Calculated properties

At the PBEsol level, Pd5Mg (space group #189) (in the Pd5Zn lattice) shows a direction-averaged ω_p of 4.043 eV, an unscreened plasma energy in the basal plane of 4.214 eV, a c-axis Drude plasma frequency of 3.675 eV, a directionally averaged resistivity–mean free path product of 11.35 10⁻¹⁶ Ω m², an ab-plane ρ × λ of 10.69 10⁻¹⁶ Ω m² and a c-axis resistivity–mean free path product of 12.94 10⁻¹⁶ Ω m².